First-principles data

- tetragonal ScCo2NiC (space group P4/mmm): DFT-r2SCAN unit cell volume 57.10 Å³, number of atoms in the cell 5, volume per atom 11.42 Å³
- rhombohedral HgInPSe (space group R3m): DFT-PBEsol unit cell volume (hexagonal axes, Z = 3) 322.7 Å³
- hexagonal Nb4AuInC2 (space group P-6m2): DFT-r2SCAN unit cell volume 123.0 Å³, number of formula units Z 1
- cubic ScSn3Si4 (space group Pm-3m): GFN1-xTB (tight binding) unit cell volume (Z = 1) 143.3 Å³
- orthorhombic SmScO3 (space group Pnma): r2SCANh unit cell volume (Z = 4) 252.4 Å³, volume per atom 12.62 Å³
- rhombohedral Sb2TeCl (space group R-3m): r2SCAN+rVV10 unit cell volume (hexagonal axes) 774.7 Å³, number of atoms in the cell 24
- orthorhombic SrCaNi2Al6 (space group Amm2): r2SCAN+rVV10 unit cell volume 378.4 Å³, number of atoms in the cell 20, volume per atom 18.92 Å³
- tetragonal FrLaO2 (space group P4/nmm): DFT-HSE06 unit cell volume (8 atoms) 201.7 Å³